Calculated properties

We ran HSE06 on neodymium aluminum borate [R32] and found that its HSE06 lattice thermal conductivity in the a direction at 300 K from the phonon BTE is 9.53 W/m·K, its lattice thermal conductivity along the b axis at 300 K from the Boltzmann transport equation with HSE06 is 9.53 W/m·K, its lattice thermal conductivity along the c axis at 300 K (BTE, HSE06) is 9.01 W/m·K, its thermal-conductivity-weighted median phonon mean free path at 300 K from HSE06 BTE calculations is 21.4 nm, its directionally averaged lattice thermal conductivity κ_L of the isotopically pure crystal at 300 K from the HSE06 phonon BTE is 9.51 W/m·K and its fraction of the scattering of heat-carrying phonons arising from four-phonon (4ph) processes in an HSE06 Boltzmann transport calculation at 300 K is 9.5 %.
When Ga4GeSb2Te [I-42m] is calculated with HSE06, the HSE06 lattice thermal conductivity in the a direction at 300 K from the phonon BTE is 13.47 W/m·K, the lattice thermal conductivity along the b axis at 300 K from the Boltzmann transport equation with HSE06 is 13.47 W/m·K, the lattice thermal conductivity along the c axis at 300 K (BTE, HSE06) is 12.02 W/m·K, the thermal-conductivity-weighted median phonon mean free path at 300 K from HSE06 BTE calculations is 126.4 nm, the directionally averaged lattice thermal conductivity κ_L of the isotopically pure crystal at 300 K from the HSE06 phonon BTE is 13.27 W/m·K and the fraction of the scattering of heat-carrying phonons arising from four-phonon (4ph) processes in an HSE06 Boltzmann transport calculation at 300 K is 10.5 %.
We ran HSE06 on CuGa5Se8 [P-42m] and found that its HSE06 lattice thermal conductivity in the a direction at 300 K from the phonon BTE is 7.01 W/m·K, its lattice thermal conductivity along the b axis at 300 K from the Boltzmann transport equation with HSE06 is 7.01 W/m·K, its lattice thermal conductivity along the c axis at 300 K (BTE, HSE06) is 3.96 W/m·K, its thermal-conductivity-weighted median phonon mean free path at 300 K from HSE06 BTE calculations is 101.3 nm, its directionally averaged lattice thermal conductivity κ_L of the isotopically pure crystal at 300 K from the HSE06 phonon BTE is 6.11 W/m·K and its fraction of the scattering of heat-carrying phonons arising from four-phonon (4ph) processes in an HSE06 Boltzmann transport calculation at 300 K is 9.4 %.
When holmium oxysulfate [C2/c] is calculated with HSE06, the HSE06 lattice thermal conductivity in the a direction at 300 K from the phonon BTE is 1.94 W/m·K, the lattice thermal conductivity along the b axis at 300 K from the Boltzmann transport equation with HSE06 is 4.31 W/m·K, the lattice thermal conductivity along the c axis at 300 K (BTE, HSE06) is 3.71 W/m·K, the thermal-conductivity-weighted median phonon mean free path at 300 K from HSE06 BTE calculations is 7.5 nm, the directionally averaged lattice thermal conductivity κ_L of the isotopically pure crystal at 300 K from the HSE06 phonon BTE is 3.28 W/m·K and the fraction of the scattering of heat-carrying phonons arising from four-phonon (4ph) processes in an HSE06 Boltzmann transport calculation at 300 K is 10.4 %.
When GaSiO3 [P-31m] is calculated with HSE06, the HSE06 lattice thermal conductivity in the a direction at 300 K from the phonon BTE is 50.75 W/m·K, the lattice thermal conductivity along the b axis at 300 K from the Boltzmann transport equation with HSE06 is 50.75 W/m·K, the lattice thermal conductivity along the c axis at 300 K (BTE, HSE06) is 30.78 W/m·K, the thermal-conductivity-weighted median phonon mean free path at 300 K from HSE06 BTE calculations is 309.8 nm, the directionally averaged lattice thermal conductivity κ_L of the isotopically pure crystal at 300 K from the HSE06 phonon BTE is 44.69 W/m·K and the fraction of the scattering of heat-carrying phonons arising from four-phonon (4ph) processes in an HSE06 Boltzmann transport calculation at 300 K is 2.5 %.
We ran HSE06 on In2AlN3 [Cmc21] and found that its HSE06 lattice thermal conductivity in the a direction at 300 K from the phonon BTE is 47.77 W/m·K, its lattice thermal conductivity along the b axis at 300 K from the Boltzmann transport equation with HSE06 is 54.36 W/m·K, its lattice thermal conductivity along the c axis at 300 K (BTE, HSE06) is 56.32 W/m·K, its thermal-conductivity-weighted median phonon mean free path at 300 K from HSE06 BTE calculations is 404.0 nm, its directionally averaged lattice thermal conductivity κ_L of the isotopically pure crystal at 300 K from the HSE06 phonon BTE is 53.11 W/m·K and its fraction of the scattering of heat-carrying phonons arising from four-phonon (4ph) processes in an HSE06 Boltzmann transport calculation at 300 K is 3.6 %.
We ran HSE06 on Ca3(BO3)P [P63/mmc] and found that its HSE06 lattice thermal conductivity in the a direction at 300 K from the phonon BTE is 2.89 W/m·K, its lattice thermal conductivity along the b axis at 300 K from the Boltzmann transport equation with HSE06 is 2.89 W/m·K, its lattice thermal conductivity along the c axis at 300 K (BTE, HSE06) is 3.37 W/m·K, its thermal-conductivity-weighted median phonon mean free path at 300 K from HSE06 BTE calculations is 14.1 nm, its directionally averaged lattice thermal conductivity κ_L of the isotopically pure crystal at 300 K from the HSE06 phonon BTE is 3.10 W/m·K and its fraction of the scattering of heat-carrying phonons arising from four-phonon (4ph) processes in an HSE06 Boltzmann transport calculation at 300 K is 11.5 %.
When InGa5N6 [Pmn21] is calculated with HSE06, the HSE06 lattice thermal conductivity in the a direction at 300 K from the phonon BTE is 84.49 W/m·K, the lattice thermal conductivity along the b axis at 300 K from the Boltzmann transport equation with HSE06 is 84.08 W/m·K, the lattice thermal conductivity along the c axis at 300 K (BTE, HSE06) is 98.07 W/m·K, the thermal-conductivity-weighted median phonon mean free path at 300 K from HSE06 BTE calculations is 447.9 nm, the directionally averaged lattice thermal conductivity κ_L of the isotopically pure crystal at 300 K from the HSE06 phonon BTE is 100.76 W/m·K and the fraction of the scattering of heat-carrying phonons arising from four-phonon (4ph) processes in an HSE06 Boltzmann transport calculation at 300 K is 3.8 %.